Computed values

compound & symmetry & functional & result \\
\hline
Mn2BiO6 & P-31m & r2SCAN+U & mean Bader atomic volume of bismuth 15.0 Å³; mean Bader atomic volume of manganese 6.5 Å³; mean Bader atomic volume of oxygen 12.0 Å³ \\
TiCu3CsS4 & P2_1/m & r2SCAN & mean Bader atomic volume of cesium 38.8 Å³; mean Bader atomic volume of copper 13.1 Å³; mean Bader atomic volume of titanium 9.8 Å³; mean Bader atomic volume of sulfur 28.8 Å³ \\